DFT results

crystal, symmetry, case, expt., functional, remark, result
Cd₂Be₂SSe₃, "Amm2, no. 38", -, -, PET-MAD-S 1.6 (machine-learned potential), -, lowest optical phonon at the zone centre (negative if imaginary) 46.04 cm⁻¹
ordered Mg₀.₈Hg₀.₂S, "R3m, no. 160", -, -, G0W0 with spin-orbit coupling, -, theoretical band gap 2.70 eV
In₂SnSbTe₄, "P2/m, no. 10", 121Sb Mössbauer spectrum, -, r²SCAN+rVV10, -, isomer shift against InSb (Sb) -5.86 mm/s; quadrupole coupling (Sb) 0.53 mm/s; field gradient Vzz (Sb) -1.21 ×10²¹ V/m²; field gradient's asymmetry (Sb) 0.33
ordered Ga₀.₂₅Al₁.₇₅O₃, "R-3, no. 148", Al interstitial (Alᵢ), -, DD-RSH-CAM, further charges may be stable, emission width at 300 K (hole capture at charge +2) 1.05 eV
InGa₂BSb₄, "R3m, no. 160", -, -, PBEsol, -, elastic Debye temperature 248.7 K
MgZnZrO₄, "Imma, no. 74", -, -, r²SCAN, -, energy of formation -2.84 eV per atom
anti-bixbyite magnesium nitride, -, -, formation enthalpy = -460.7 kJ/mol (298 K), PET-OMat-S (machine-learned potential), -, energy of formation -0.80 eV per atom
Y₅CuAl₄, "P4/mmm, no. 123", -, -, r²SCAN, -, shear modulus 32.3 GPa; Young's modulus 83.5 GPa; Poisson ratio 0.29; density 4.46 g/cm³; hydrostatic bulk modulus 67.1 GPa; universal anisotropy index 4.5